Computed values

crystal & symmetry & case & functional & remark & result \\
\hline
Mo4SSeTe6 & Cm & neutral Te-on-Mo antisite (site 3 of 4), 24-atom cell, from the pure elements & DFT-LDA & doubtful: it includes the strain energy of another functional's geometry & defect formation energy 3.11 eV \\
hexagonal CaCrGe3 & P63/mmc & - & DFT (r2SCAN) & - & volume scaling exponent of the magnetic moment 1.55; bulk modulus 68.7 GPa \\
Ba6Nb5S17 & P1 & - & r2SCAN+rVV10 & - & maximum sphere-projected spin moment 0.19 μB \\
Rb2AsOF5 & I4mm & - & r2SCAN shifted to the HSE06 gap & - & ordinary index no at 589 nm (E ⊥ c) 1.46; refractive index along the c axis at 589 nm 1.48 \\
monoclinic Dy(IO3)3 & P21/c & - & DFT (r2SCAN) & - & atomic volume 15.2 Å³/atom \\
cadmium(0001) coating on anatase-structured titanium dioxide (001) & - & - & r2SCAN+rVV10 with HSE06 band edges & - & n-type SBH 0.06 eV \\
tetragonal Zr2Ru5GeSi2 & P4/mbm & - & DFT (r2SCAN) & metallic, and in good metals electrons carry most of the heat & K/μ 2.21; longitudinal sound velocity vL 6.28 km s⁻¹; transverse sound velocity 3.33 km s⁻¹; average sound velocity 3.73 km s⁻¹; T_Debye 450 K; minimal lattice thermal conductivity (k_min) 1.2 W/m-K \\
trigonal Sr3SSe2 & P-3m1 & uniaxially strained by +1% along [1-100], zero transverse strain & LMBJ & - & computed smallest valence-to-conduction band gap at the same k-point 3.694 eV \\
WMnCo2 & P4/mmm & - & DFT (r2SCAN) & - & density of states at the Fermi level with spin-orbit coupling 0.61 per eV per atom; atomisation energy per atom including spin-orbit effects 5.01 eV atom⁻¹ \\
trigonal Sc2SBr2 & P3m1 & - & rev-vdW-DF2 & - & formation energy from the elements -1.40 eV atom⁻¹ \\
orthorhombic La2Ir2Ag & Immm & 193Ir Mössbauer parameters & DFT (r2SCAN) & - & Ir isomer shift relative to Ir metal 1.66 mm/s \\
monoclinic TiGe2O6 & C2/c & p-type conduction & HSE06+SOC & - & thermoelectric power at 300 K and a carrier density of 1e+18 cm⁻³ 706 μV K⁻¹; thermoelectric power at 300 K and a carrier density of 1e+19 cm⁻³ 508 μV K⁻¹; thermoelectric power at 300 K and a carrier density of 1e+20 cm⁻³ 313 μV K⁻¹; thermoelectric power at 300 K and a carrier density of 1e+21 cm⁻³ 133 μV K⁻¹ \\
C24H24FeN6O2S2 & P-1 & - & r2SCAN+rVV10 & - & μ0M 0.082 T \\
tetragonal Si2BP & I-42d & - & HSE06+SOC & - & intrinsic carrier concentration ni at T = 600 K 5.9e+15 cm⁻³; intrinsic carrier concentration ni at T = 900 K 2.6e+17 cm⁻³ \\
orthorhombic LiCuPa2S5 & Cmc21 & - & DFT (r2SCAN) & - & formation energy from the elements -1.58 eV atom⁻¹ \\
monoclinic Sr3Ca3CoCu2Al3 & Cm & at 2 gigapascals & DFT (r2SCAN) & - & lowest Γ-point phonon frequency excluding acoustic modes (imaginary reported as negative) 68.57 1/cm \\
hexagonal BaCaAs2 & P-6m2 & ε_[1-100] = -1%, uniaxial & DFT-LDA & - & atomic volume 29.2 Å³/atom \\
trigonal RbTmSnBr6 & P312 & 119Sn Mössbauer parameters & r2SCAN+rVV10 & - & tin isomer shift referenced to SnO2 or CaSnO3 4.24 mm/s; quadrupole splitting ΔEQ of Sn -0.06 mm/s; EFG Vzz (Sn) 0.70 ×10²¹ V/m²; Sn quadrupolar asymmetry parameter ηQ 0.00 \\
tetragonal CaIr2SiP & I4mm & - & hybrid DFT (HSE06) & - & formation energy from the elements -1.04 eV atom⁻¹ \\
body-centered tetragonal indium(101)/tetragonal CoGa3(111) stack & - & - & r2SCAN+rVV10 & - & work of separation W_sep 1.53 J/m²; shortest distance across the interface 2.69 Å; Φ(film) − Φ(substrate) -0.610 eV \\
Ca2NiTe4O10Cl2 & P-1 & - & r2SCAN+U & - & nearest-neighbour bond length d(Te–O) 1.84 Å; nearest-neighbour bond length d(Ni–O) 2.01 Å; nearest-neighbour bond length d(Ca–O) 2.28 Å; nearest-neighbour bond length d(Ni–Cl) 2.48 Å \\
LaFe2PN & Cmcm & (100) surface, 7.5 Å film & hybrid DFT (HSE06) & - & electron work function 3.31 eV \\
Na4CuO3 & Cc & - & r2SCAN+U & - & phonon mean free path at 50% cumulative lattice thermal conductivity at 300 K (BTE, r2SCAN+U) 1.4 nm; Γ_4ph/Γ_total of heat-carrying phonons at 300 K (r2SCAN+U, BTE) 29.4 % \\
tetragonal Mg3AgIn12 & P4/mmm & - & DFT (r2SCAN) & - & K0 47 GPa \\
tetragonal Mg2Be8Se9S & P-4m2 & - & r2SCAN+rVV10 & - & atomic volume 18.4 Å³/atom \\
RuS & P4/nmm & sheet, 4 layers & rVV10 & - & cleaving energy 0.54 J/m² \\
orthorhombic Na2GeO3 & Cmc21 & - & DFT (r2SCAN) & - & root-mean-square displacement of Na along one axis at 298 K 0.112 Å; root-mean-square displacement of Ge along one axis at 298 K 0.079 Å; root-mean-square displacement of O along one axis at 298 K 0.103 Å \\
Rb2Pt(SeO3)2 & C2/m & - & r2SCAN+rVV10 shifted to the HSE06 gap & - & static refractive index n(0) 1.86; high-frequency relative permittivity 3.48; n(589 nm) 1.91; birefringence Δn at long wavelengths 0.178; 589 nm birefringence 0.206; Abbe number Vd 26 \\
monoclinic In2NCl2 & C2/m & - & r2SCAN+rVV10 & - & atomic volume 27.2 Å³/atom \\
TiAl3-type Pd3In & - & Pd 3d XPS peak, reference: palladium, in space group 225 & DFT (r2SCAN) & - & binding energy relative to the Fermi level 335.55 eV; binding energy shift ΔEB 0.47 eV; initial-state shift -0.12 eV; final-state contribution to the core-level shift 0.60 eV \\
orthorhombic CaAuGaAl & Cmc21 & - & DFT (r2SCAN) & - & bare conduction-electron plasma energy Ep 4.60 eV; lowest bare plasma energy over all polarisations 4.17 eV; lowest plasmon energy 13.19 eV; −ε′/ε″ (633 nm) 0.06; solar absorptance of an opaque sample 42 %; luminous transmittance of a 10 nm thick film 22 % \\
trigonal K3NaP2O6F2 & P-3m1 & p-type conduction & r2SCAN+SOC & - & thermoelectric power at 900 K and a carrier density of 1e+18 cm⁻³ 781 μV K⁻¹; thermoelectric power at 900 K and a carrier density of 1e+19 cm⁻³ 583 μV K⁻¹; thermoelectric power at 900 K and a carrier density of 1e+20 cm⁻³ 385 μV K⁻¹; thermoelectric power at 900 K and a carrier density of 1e+21 cm⁻³ 188 μV K⁻¹ \\